First-principles data

Mn1 Ni1 Si4 (space group P4/mmm, #123) by DFT-r2SCAN => volume 13 Å³ per atom
CdSn0.5Si0.5P2 (space group I-42d), random alloy by r²SCAN+rVV10 => volume 23 Å³ per atom
C4 Hf2 Nb1 V1 (space group Cmmm, #65) by DFT-HSE06 => volume 11 Å³ per atom
SiN (space group Pnnm) by r²SCAN+D3(BJ) => volume 12 Å³ per atom